Computed values

Within r2SCAN, Ba2ThP2N6 [R-3m] is found to have a formation energy from the elements of -1.23 eV per atom. Within r2SCAN, intermetallic LaScPd2 [#123] is found to have a formation energy from the elements of -0.81 eV per atom. Ga3WN5 (gallium tungsten nitride) [#36] was studied in r2SCAN, where its formation energy from the elements equals -0.45 eV per atom. RuN3O3Cl [#186] was studied in rVV10, where its formation energy from the elements equals -0.25 eV per atom. Within HSE06, Li2AgIrCl6 (lithium silver iridium chloride) [#164] is found to have a formation energy from the elements of -1.10 eV per atom. intermetallic ThCo2Be3Al6 [#191] was studied in r2SCAN, where its formation energy from the elements equals -0.29 eV per atom. PbBi2S4 (lead bismuth sulfide) [#63] was studied in PET-MAD-S 1.6 (machine-learned potential), where its formation energy from the elements equals -0.52 eV per atom. Within r2SCAN, W2Ni [I4/mcm] is found to have a formation energy from the elements of 0.12 eV per atom. Within r2SCAN, Ti6In2N (titanium indium nitride) [#164] is found to have a formation energy from the elements of -0.66 eV per atom. intermetallic BaTlBi [#156] was studied in r2SCAN+rVV10, where its formation energy from the elements equals -0.76 eV per atom. Within r2SCAN, KNa2SbF6 [#146] is found to have a formation energy from the elements of -2.80 eV per atom. CuHf2Sb3 (copper hafnium antimonide) [#115] was studied in LDA, where its formation energy from the elements equals -0.41 eV per atom. K2AuIBr4 [#12] was studied in mBEEF (remark: doubtful: it includes the strain energy of another functional's geometry), where its formation energy from the elements equals -1.15 eV per atom. Within LDA, K3LuBr6 (potassium lutetium bromide) [#146] (remark: doubtful: it includes the strain energy of another functional's geometry) is found to have a formation energy from the elements of -2.03 eV per atom. Within r2SCAN, intermetallic PtAg [#187] is found to have a formation energy from the elements of -0.07 eV per atom. Within r2SCAN+U, Ni2HfO5 [P21/c] is found to have a formation energy from the elements of -1.91 eV per atom.